intermetallic LiMg [Fd-3m]; r²SCAN; bulk elastic modulus: 25 GPa
K2PaU2Se6 (potassium protactinium uranium selenide) [C2/m]; HSE; calculated electronic band gap: 1.0 eV